DFT results

Calculations on CrMo2Se2S4 [R3m, rhombohedral] with r²SCAN+rVV10 shifted to the HSE06 gap yield a refractive index at long wavelengths of 3.99, an electronic permittivity of 15.9, a refractive index at 589 nm of 4.14, a birefringence at long wavelengths of 1.366, a birefringence at 589 nm of 1.148 and an onset of direct absorption at 1 per μm of 0.79 eV.

Calculations on TiVAl [C2/m, monoclinic] with DFT-r2SCAN yield a states at the Fermi level of 0.50 per eV per atom.